Simulation summary

formula & symmetry & case & theory & remark & result \\
\hline
Ta2NbIr3 & Imma & - & r²SCAN & - & convex hull distance ΔE$_{hull}$ 0.0 meV/atom; cohesive energy per atom 7.93 eV atom⁻¹; Fermi-level density of states 0.67 per eV per atom; γ$_{bare}$ 9.42 mJ/(mol K²); density 17.92 g/cc; DFT+SOC formation energy -0.646 eV atom⁻¹ \\
GeSbBr$_8$ & P$\bar{1}$ & - & PET-MAD, harmonic, on a structure that the potential relaxed and DFT didn't & - & MLIP ratio of the top to the bottom of the first phonon gap (1 if gapless) 1.73; vibrational zero-point energy calculated with a machine learning force field 20.5 meV/atom; vibrational entropy at 298 K from a machine-learning potential 504 J/(mol K) \\
Sr$_3$Cu$_2$RuO$_9$ & P$\bar{3}$m1 & - & r²SCAN & - & convex hull distance ΔE$_{hull}$ 54 meV/atom; cohesive energy per atom 4.79 eV atom⁻¹; Fermi-level density of states 0.41 per eV per atom; γ$_{bare}$ 14.5 mJ/(mol K²); density 6.02 g/cc \\
SrLa$_2$Mn$_6$Ge$_6$ & I4/mmm & - & r2SCAN, harmonic & - & upper bound over lower bound of the lowest forbidden phonon frequency range (DFT-r2SCAN, 1 if there is none) 1; zero-point energy (ZPE) calculated with r2SCAN 28.8 meV/atom; r²SCAN-calculated S$_{vib}$ at 298 K 522 J/(mol K) \\
NbAu2Ag & P4/mmm & (110) surface, 4.1 Å film & PBEsol+DMFT & - & linear specific heat coefficient γ 8.776 mJ/(mol K²) \\
amorphous Si57N43 at 2.510 g/cm³ & - & - & r2SCAN+rVV10 & a learned potential made the glass & S$_{vib}$ at T = 300 K 1.56 k_B per atom; zero-point energy 93.7 meV/atom \\
Ru$_2$GeO & R3m & - & PBEsol+DMFT & - & linear specific heat coefficient γ 9.304 mJ/(mol K²) \\
GaAl2 & Fddd & - & r²SCAN & - & convex hull distance ΔE$_{hull}$ 92 meV/atom; cohesive energy per atom 3.25 eV atom⁻¹; Fermi-level density of states 0.35 per eV per atom; γ$_{bare}$ 2.46 mJ/(mol K²); density 4.14 g/cc \\